Formula  Symmetry  Method  Density of states at the Fermi energy [per eV per atom]
Ca4AgAl3  Pmm2  DFT-r2SCAN  0.60
Y4SnBi3  Pm-3m  r2SCAN+rVV10  0.28
Sr4BiSbN  Cmcm  r2SCAN+rVV10  0.52
Sc6AgIn3  P2_1/m  DFT-r2SCAN  0.61
Ca2Pt7AlSi3  I-4m2  DFT-r2SCAN  0.22
RhSb  P6_3/mmc  DFT-r2SCAN  0.43
NaLiBaSn  F-43m  DFT-r2SCAN  0.074
MgAu3  Cmcm  DFT-r2SCAN  0.24
Ca2Ir4GeP3  P-4m2  DFT-r2SCAN  0.29
ScFeZn4  F-43m  DFT-r2SCAN  0.42
NiSnS  Pca2_1  DFT-r2SCAN  0.099
NpSn2S4  Cmmm  r2SCAN+rVV10  0.078